{"compound": "FePO₄", "space_group": "P1̄, #2", "method": "r²SCAN+U", "hole mass (at 11° from the normal to the ab plane) [m_e]": 3.1, "hole mass (at 17° from [1−10]) [m_e]": 8.7, "hole mass (at 13° from [110]) [m_e]": 17}